{"compound": "strontium platinum selenide (SrPtSe2)", "space_group": "#11", "method": "DFT-r2SCAN", "volume of the conventional unit cell [Å³]": 214.4, "number of formula units Z": 2, "volume per atom [Å³]": 26.80}
{"compound": "barium strontium silver sulfide (BaSrAg4S4)", "space_group": "#12", "method": "HSE12", "volume of the conventional unit cell [Å³]": 467.0, "number of formula units Z": 2}
{"compound": "Mg-Pd-Ag compound MgPdAg14", "space_group": "#38", "method": "DFT-r2SCAN", "unit-cell volume [Å³]": 548.2, "number of formula units Z": 2}
{"compound": "Ga3In3P5As", "space_group": "#156", "method": "DFT-PBEsol", "unit cell volume (Z = 1) [Å³]": 277.7, "volume per atom [Å³]": 23.14}